Q: What does LDA (VWN) give for Y2FeAg (P4/mmm)?
A: The density of states within about 0.4 eV of the Fermi energy is 0.771 states/eV per atom and the largest local magnetic moment (spin contribution) is 0.000 Bohr magnetons.

Q: What does PBEsol give for MnFe5Al6 (P4/mmm) (+2.25% shear strain between [110] and [001])?
A: The density of states within about 0.4 eV of the Fermi energy is 1.081 states/eV per atom, the degree of spin polarisation around EF is -58.53 %, the largest local magnetic moment (spin contribution) is 2.085 Bohr magnetons, the elastic strain energy is 2.778 meV/atom and the shear stress is 3.345 GPa.

Task: estimate the r²SCAN result for MnNi2In3 (P4/mmm) (at 3 GPa).
Answer: density of states within about 0.4 eV of the Fermi energy 0.466 states/eV per atom and largest local magnetic moment (spin contribution) 3.729 Bohr magnetons

Task: estimate the r²SCAN result for a neutral vacant iron site (site 1 of 3) in ScFeAl (Amm2) (36-atom cell).
Answer: density of states within about 0.4 eV of the Fermi energy 0.698 states/eV per atom, degree of spin polarisation around EF -35.15 %, total magnetization of the cell 19.21 Bohr magnetons and largest local magnetic moment (spin contribution) 2.640 Bohr magnetons

Task: estimate the HSE06 result for ordered In0.5Al0.5S (I4/mcm).
Answer: density of states within about 0.4 eV of the Fermi energy 0.065 states/eV per atom

Task: estimate the WC result for MgZr2Pt9 (P4/mmm) (+2% biaxial strain in the (110) plane).
Answer: density of states within about 0.4 eV of the Fermi energy 0.567 states/eV per atom

Task: estimate the HSE06 result for an oxygen-for-nitrogen substitution (site 3 of 4) in Hf6ZrN7 (C2/m) (1 in 21).
Answer: density of states within about 0.4 eV of the Fermi energy 0.265 states/eV per atom

Task: estimate the PBEsol result for SrCaNb2O6 (Pmn2_1) (+2.25% uniaxial strain along [010]).
Answer: density of states within about 0.4 eV of the Fermi energy 0.302 states/eV per atom, elastic strain energy 3.107 meV/atom and σ (uniaxial, tension positive) 3.739 GPa